Simulation summary

Q: What does r2SCAN with spin–orbit coupling give for AlGaInSb3 (Imm2)?
A: The SOC-induced split-off energy of the valence band is 0.70 eV, the spin splitting ΔEVB is 0.00 meV, the conduction-band spin splitting is 1 meV and the CB spin-splitting coefficient α is 0.22 eV Å.

Task: estimate the r2SCAN with spin–orbit coupling result for Ba2CaS4Sr (P2/m).
Answer: SOC-induced split-off energy of the valence band 0.12 eV, spin splitting ΔEVB 0.00 meV, valence-band spin-splitting strength αv 0.00 eV Å, conduction-band spin splitting 0.00 meV and CB spin-splitting coefficient α 0.00 eV Å